DFT results

LaOCl (P4/nmm) by PBEsol -> unit cell volume 113.3 Å³, number of formula units Z 2
Br6HgTa2 (C2/m, no. 12) by r2SCAN+D3(BJ) -> cell volume V 503.0 Å³, number of formula units Z 2
Ge2HfNbO8 (P-4m2, no. 115) by PBE -> unit cell volume 131.2 Å³, number of atoms in the cell 12, volume per atom 10.93 Å³
LiIrS2 (Pnma) by r2SCAN -> unit-cell volume 241.4 Å³, number of formula units Z 4
C6GeSi3Sn2 (P-62m, no. 189) by LDA -> unit-cell volume 188.1 Å³, number of formula units Z 1
Co2Fe3 (C2/m) by MEAM (force field) -> unit-cell volume 115.1 Å³, number of atoms in the cell 10
Sr2CaRh (Pnma) by r2SCAN -> unit-cell volume 552.0 Å³, number of atoms in the cell 16, volume per atom 34.50 Å³
HfO4Ti (I-4m2, no. 119) by PET-OMAD-S (machine-learned potential) -> conventional cell volume 150.7 Å³, number of atoms in the cell 12
Ba2H2I2OS (Cm, no. 8) by rVV10 -> unit cell volume 427.8 Å³, number of formula units Z 2
TiSiC2 (P-4m2) by MACE-MPA-0 (machine-learned potential) -> volume of the unit cell 94.47 Å³, number of formula units Z 2
K4O4Sn (P-1, no. 2) by MACE-MPA-0 (machine-learned potential) -> unit cell volume (Z = 2) 381.1 Å³, volume per atom 21.17 Å³
CrTcCl6 (R3) by r2SCAN+U -> unit-cell volume (hexagonal axes) 580.3 Å³, number of formula units Z 3
CaH3K (Pnma, no. 62) by r2SCAN -> volume of the unit cell 350.6 Å³, number of formula units Z 4, volume per atom 17.53 Å³
AgScSe2 (P3m1, no. 156) by r2SCAN -> unit-cell volume (4 atoms) 95.47 Å³, volume per atom 23.87 Å³
FTeY (Cmcm, no. 63) by r2SCAN -> unit cell volume (12 atoms) 298.3 Å³
fcc Al by SCAN -> cell volume V 64.26 Å³, number of atoms in the cell 4